DFT-HSE06 run on CuAu-I ordered InGaAs2 (P-4m2), Zn–vacancy defect pair (ZnGa–VAs), ordered alloy phase finished: transition level above valence band (+2/0) = 0.04 eV, transition level below conduction band (+2/0) = 0.59 eV
DFT-r2SCAN run on alpha-Al2O3 (R-3c), Ge–Zn defect pair (GeAl–ZnAl) finished: transition level above valence band (+2/+1) = -0.22 eV, transition level above valence band (+1/0) = 0.19 eV, transition level above valence band (0/-2) = 5.34 eV
r2SCAN with HSE06 band edges run on ZnAs2 (P43212), As vacancy, site 8b at 0.0 0.98 0.87 finished: transition level above valence band (+1/0) = 0.48 eV, transition level below conduction band (+1/0) = 1.25 eV, transition level above valence band (0/-1) = 0.96 eV, transition level below conduction band (0/-1) = 0.77 eV
DD-RSH-CAM run on rutile TiO2 (P42/mnm), interstitial Al finished: transition level above valence band (+3/+2) = 3.12 eV, transition level below conduction band (+3/+2) = 0.95 eV
PBE0 run on alpha-quartz SiO2 (P3221), Al on Si's site next to interstitial H finished: transition level above valence band (+1/0) = 0.55 eV
DFT-HSE06 run on Ca3AlP3 (Pnma), Ca on Al's site (remark: further charges may be stable) finished: transition level above valence band (+1/0) = 0.00 eV, transition level below conduction band (+1/0) = 1.56 eV, transition level above valence band (0/-1) = 0.10 eV, transition level below conduction band (0/-1) = 1.45 eV
DFT-HSE06 run on Ge, substitutional N atom (NGe) finished: transition level above valence band (+1/0) = 0.31 eV, transition level below conduction band (+1/0) = 0.44 eV, transition level above valence band (0/-1) = 0.38 eV, transition level below conduction band (0/-1) = 0.37 eV
r2SCAN with HSE06 band edges run on argyrodite-type Ag7TaS6 (Pc), Ti substitutional on Ta (TiTa) finished: transition level above valence band (0/-1) = 0.09 eV, transition level below conduction band (0/-1) = 1.60 eV